Calculated properties

According to PBE (five facets), RuGa (B2) for Ga richness = 0.8 has an averaged surface energy of 1.26 J m⁻², a share of {100} facets of 59.8 %, a work function variability of 559 meV and an average surface stress f of -0.00620 N/m.